Computed values

Calculations on the (110) surface of ordered NbW₀.₈Mo₀.₂ (space group P4/mmm) (6.8 Å film) with r²SCAN yield a surface energy of 2.96 J/m².
With r²SCAN+rVV10 and r²SCAN, we obtain for Cd₂MgTe₃ (space group Cc) a largest shear thickness coupling k2 of 0.9 %, a largest clamped film e31f of 0.13 C/m² and a largest harvesting figure of 0.2 GPa.
Calculations on Ca₆SSe₅ (space group C2/m) (at 300 K) with r²SCAN+rVV10 yield a lattice thermal conductivity (a) of 10 W/(m K), a lattice thermal conductivity (b) of 9.7 W/(m K) and a lattice thermal conductivity (c) of 10 W/(m K).
Calculations on the (100) surface of FePd2Ni5 (space group I4/mmm) (5.5 Å film) with MACE-MPA-0 (machine-learned potential) yield a surface energy of 1.99 J/m².
With r²SCAN+U, we obtain for Ba3Fe3NbSi2O14 (space group P321) a formation energy of -2.79 eV per atom.
Calculations on Mn₂O₈PaY (space group C2) with r²SCAN+U yield an electron mass (at 13° from the normal to the ab plane) of 1.0 m_e, an electron mass (at 13° from a) of 1.9 m_e and an electron mass (along b) of 4.4 m_e.
With r²SCANh, we obtain for NaZn5V5O17(SO4) (space group P1) a computed band gap of 3.85 eV.
Calculations on In₄Pt₃ (space group R-3m) (on the lattice of Rh3In4) with rev-vdW-DF2 yield a computed band gap of 0.00 eV.
Calculations on Ir₃Ti₂Y (space group P4/mmm) with r²SCAN yield an electrons per atom (filled shells, Y 4d) of 2.2, a band centre from the Fermi level (filled shells, Y 4d) of -2.40 eV, an electrons per atom (filled shells, Ti 3d) of 2.8, a band centre from the Fermi level (filled shells, Ti 3d) of -3.36 eV, an electrons per atom (filled shells, Ir 5d) of 8.0 and a band centre from the Fermi level (filled shells, Ir 5d) of -3.52 eV.
Calculations on AuGeTe2 (space group Pmm2) with r²SCAN+rVV10 yield an interband ε2 (3 eV) of 12 and an interband ε2 (5 eV) of 3.4.
With r²SCAN, we obtain for Cs2NaGaF6 (space group R-3m) a mean Bader charge (Cs) of 0.92 e, a mean Bader charge (Na) of 0.90 e, a mean Bader charge (Ga) of 2.17 e and a mean Bader charge (F) of -0.82 e.
With r²SCAN+rVV10, we obtain for AcPuTe₂ (space group R-3m) a magnetisation of 0.50 T and a spin polarisation at Fermi level of 36 %.
With MACE-MPA-0 (machine-learned potential), we obtain for CuNiY (space group Pmma) a formation energy of -0.32 eV per atom.
Calculations on Ta3Rh4In (space group Pmma) with r²SCAN yield an interband ε2 (0.5 eV) of 96, an interband ε2 (0.75 eV) of 63, an interband ε2 (1 eV) of 51, an interband ε2 (1.25 eV) of 37, an interband ε2 (1.5 eV) of 32 and an interband ε2 (2 eV) of 24.
Calculations on BHf₂Te (space group R-3m) with r²SCAN yield a quadrupole coupling size (B) of 0.094 MHz, a highest NQR line (B) of 0.047 MHz, a field gradient Vzz (Te) of 9.45 ×10²¹ V/m² and a field gradient's asymmetry (Te) of 0.00.
With r²SCAN, we obtain for the (10-2) surface of S₂Yb (space group P-1) (terminated by 7 S over S) a work function of 5.75 eV.
With r²SCAN, we obtain for Ti3MnIr2 (space group P4/mmm) a field gradient Vzz (Mn) of 2.98 ×10²¹ V/m², a field gradient's asymmetry (Mn) of 0.00, a quadrupole coupling size (Mn) of 23.8 MHz and a highest NQR line (Mn) of 7.13 MHz.
Calculations on O₆PaTeTl (space group P-31c) with r²SCAN yield a field gradient Vzz (Tl) of -4.91 ×10²¹ V/m², a field gradient's asymmetry (Tl) of 0.00, a field gradient Vzz (Pa) of 58.7 ×10²¹ V/m², a field gradient's asymmetry (Pa) of 0.00, a field gradient Vzz (Te) of -1.13 ×10²¹ V/m² and a field gradient's asymmetry (Te) of 0.00.
With r²SCAN+U, we obtain for FeMoO₇V (space group P-1) a bulk modulus of 77 GPa.
Calculations on Br₆CrSnTl (space group P312) with r²SCAN+U+rVV10 yield a field gradient Vzz (Tl) of -1.81 ×10²¹ V/m², a field gradient's asymmetry (Tl) of 0.01, a field gradient Vzz (Cr) of 0.126 ×10²¹ V/m², a field gradient's asymmetry (Cr) of 0.07, a quadrupole coupling size (Cr) of 0.459 MHz and a highest NQR line (Cr) of 0.229 MHz.
With SevenNet-l3i5 (machine-learned potential), we obtain for Mn₂Ni₃RuSc₂ (space group Fmmm) a shear modulus (Hill average) of 39.35 GPa, a Young's modulus (Hill average) of 107.8 GPa, a Poisson's ratio (Hill average) of 0.370, a longitudinal speed of sound in a polycrystal of 5.196 km/s, a transverse speed of sound in a polycrystal of 2.362 km/s and an elastic Debye temperature of 328.6 K.
Calculations on ordered Co₃Si₀.₅Ge₁.₅ (space group Cm) (-1.2% uniaxial strain along [001]) with PET-OMAD-S (machine-learned potential) yield a volume of 12.0 Å³ per atom.
With r²SCAN+rVV10 with HSE06 band edges, we obtain for Pm-3m SrTiO3(100) on Pnma CaZrO3(010) a valence offset (film less substrate) of 0.520 eV and a conduction offset (film less substrate) of -1.78 eV.
With r²SCAN, we obtain for ScHfN (space group P3m1) a log moment slope with log volume of -0.69 and a hydrostatic bulk modulus of 139 GPa.